Calculations on AgK2PSe4 in No. 70 with r²SCAN+rVV10 yield a field gradient Vzz (K) of -1.64 ×10²¹ V/m², a field gradient's asymmetry (K) of 0.36, a quadrupole coupling size (K) of 2.39 MHz, a highest NQR line (K) of 1.22 MHz, a field gradient Vzz (Ag) of -3.58 ×10²¹ V/m² and a field gradient's asymmetry (Ag) of 0.35.
With r²SCAN, we obtain for CdGaSbO5 in C2/c a field gradient Vzz (Sb) of -4.07 ×10²¹ V/m², a field gradient's asymmetry (Sb) of 0.49, a quadrupole coupling size (Sb) of 53.4 MHz and a highest NQR line (Sb) of 15.4 MHz.
With r²SCAN+rVV10, we obtain for VMnTe4 in No. 10 a field gradient Vzz (Mn) of 1.58 ×10²¹ V/m², a field gradient's asymmetry (Mn) of 0.24, a quadrupole coupling size (Mn) of 12.6 MHz, a highest NQR line (Mn) of 3.75 MHz, a field gradient Vzz (V) of -4.25 ×10²¹ V/m² and a field gradient's asymmetry (V) of 0.87.
Calculations on ScMgKCl6 in No. 163 with r²SCAN+rVV10 yield a field gradient Vzz (Cl) of -5.00 ×10²¹ V/m², a field gradient's asymmetry (Cl) of 0.57, a quadrupole coupling size (Cl) of 9.87 MHz and a highest NQR line (Cl) of 5.20 MHz.
With r²SCAN, we obtain for In2AgSr in No. 63 a field gradient Vzz (Sr) of 2.98 ×10²¹ V/m², a field gradient's asymmetry (Sr) of 0.22, a quadrupole coupling size (Sr) of 21.9 MHz, a highest NQR line (Sr) of 3.64 MHz, a field gradient Vzz (Ag) of -3.19 ×10²¹ V/m² and a field gradient's asymmetry (Ag) of 0.99.
With r²SCAN+rVV10, we obtain for C4H12Cl2PdS2 in No. 14 a field gradient Vzz (S) of -17.0 ×10²¹ V/m², a field gradient's asymmetry (S) of 0.66, a quadrupole coupling size (S) of 28.5 MHz, a highest NQR line (S) of 15.2 MHz, a field gradient Vzz (Cl) of 19.0 ×10²¹ V/m² and a field gradient's asymmetry (Cl) of 0.14.
With r²SCAN+rVV10, we obtain for Na4CP2O7·2H2O in No. 81 a field gradient Vzz (C) of 6.61 ×10²¹ V/m², a field gradient's asymmetry (C) of 0.30, a field gradient Vzz (P) of 2.46 ×10²¹ V/m² and a field gradient's asymmetry (P) of 0.78.
Calculations on PuNiTlF6 in No. 163 with r²SCAN+U yield a field gradient Vzz (Tl) of -2.25 ×10²¹ V/m², a field gradient's asymmetry (Tl) of 0.42, a field gradient Vzz (Ni) of 0.31 ×10²¹ V/m², a field gradient's asymmetry (Ni) of 0.02, a quadrupole coupling size (Ni) of 1.22 MHz and a highest NQR line (Ni) of 0.610 MHz.
Calculations on ScCsGeCl6 in No. 149 with r²SCAN+rVV10 yield a field gradient Vzz (Cs) of -6.01 ×10²¹ V/m², a field gradient's asymmetry (Cs) of 0.00, a quadrupole coupling size (Cs) of 0.499 MHz, a highest NQR line (Cs) of 0.107 MHz, a field gradient Vzz (Sc) of -0.158 ×10²¹ V/m² and a field gradient's asymmetry (Sc) of 0.00.
With r²SCAN, we obtain for GaAu2Sc2 in No. 127 a field gradient Vzz (Sc) of 3.06 ×10²¹ V/m², a field gradient's asymmetry (Sc) of 0.82, a quadrupole coupling size (Sc) of 16.3 MHz, a highest NQR line (Sc) of 3.24 MHz, a field gradient Vzz (Ga) of 4.45 ×10²¹ V/m² and a field gradient's asymmetry (Ga) of 0.00.
With r²SCAN+U, we obtain for K2RhPu3O12 in P1 a field gradient Vzz (Rh) of 2.72 ×10²¹ V/m² and a field gradient's asymmetry (Rh) of 0.30.
Calculations on PtLi2H4 in No. 139 with r²SCAN yield a field gradient Vzz (Li) of 0.00 ×10²¹ V/m², a field gradient Vzz (H) of 1.17 ×10²¹ V/m², a field gradient's asymmetry (H) of 0.03, a quadrupole coupling size (H) of 0.081 MHz and a highest NQR line (H) of 0.061 MHz.